Simulation summary

Ru5Pt (P-62m); r2SCAN meta-GGA; formation energy 0.01 eV/atom
BaH4I2O10·2H2O (C2/c); r2SCAN meta-GGA; distance to the next valence band 0.00 eV
hexagonal SrAu5 (P6/mmm); r2SCAN meta-GGA; resistivity rise at 300 K 0.34 % per K; resistivity at 77 K 3.6 μΩ cm; resistivity of 8nm wire along best of three axes at 300 K 16 μΩ cm; current weighted mean free path at 300 K 8.9 nm; Drude lifetime at 300 K 8.2 fs; electronic thermal conductivity by Wiedemann Franz at 300 K 47 W/(m K)
orthorhombic NbVMoAl (Ama2); BEEF-vdW; volume 15.7 Å³/atom
hexagonal YRh2Ga3 (P6/mmm); PET-MAD-S 1.6 (machine-learned potential); volume 16.7 Å³/atom
orthorhombic Ba4AgAuO6 (Cmcm); r2SCAN meta-GGA; bulk over shear modulus 2.21; longitudinal sound speed 4.20 km/s; transverse sound speed 2.23 km/s; mean sound speed 2.49 km/s; Debye temperature 281 K; minimum lattice thermal conductivity 0.69 W/(m K)
tetragonal ScRu2Sn (P4/mmm); r2SCAN meta-GGA; electrons per atom (filled shells, Sc 3d) 1.8; band centre from the Fermi level (filled shells, Sc 3d) -2.20 eV; electrons per atom (filled shells, Ru 4d) 7.6; band centre from the Fermi level (filled shells, Ru 4d) -1.88 eV; electrons per atom (filled shells, Sn 5s) 1.2; band centre from the Fermi level (filled shells, Sn 5s) -8.38 eV
oxide argyrodite Li6PO5Br; r2SCAN meta-GGA; calculated band gap 6.28 eV
monoclinic Ba3SrAg2 (C2/m); r2SCAN meta-GGA; formation energy -0.17 eV/atom
monoclinic YBiO4 (P2/c), substitutional fluorine impurity at the oxygen site (F(O)), Wyckoff position 4g (0.24, 0.06, 0.57), in equilibrium with the host's decomposition products; r²SCAN with HSE06 band edges; formation energy with Fermi level in mid gap -0.22 eV
Sc2Mn3Ru (P63/mmc); r2SCAN meta-GGA; volume 16.3 Å³/atom
triclinic Hf2ON2 (P1); r2SCAN meta-GGA; formation energy -2.47 eV/atom
Nb14MoIr (P4/mmm); r2SCAN meta-GGA; elastic constant (C11) 307 GPa; elastic constant (C12) 139 GPa; elastic constant (C13) 138 GPa; elastic constant (C33) 298 GPa; elastic constant (C44) 42.4 GPa; elastic constant (C66) 37.5 GPa
tetragonal Zr3Ru2 (P4/mmm); r2SCAN meta-GGA (remark: metallic, and in good metals electrons carry most of the heat); bulk over shear modulus 2.08; longitudinal sound speed 5.49 km/s; transverse sound speed 2.97 km/s; mean sound speed 3.31 km/s; Debye temperature 373 K; minimum lattice thermal conductivity 0.91 W/(m K)
tetragonal Cs4VSe4 (P-421c); HSE06 hybrid DFT; calculated least direct gap 1.78 eV; calculated band gap with spin-orbit coupling 1.76 eV
monoclinic gadolinium niobate (C2/c), -1% uniaxial deformation along [010]; PET-OMat-S (machine-learned potential); volume 13.1 Å³/atom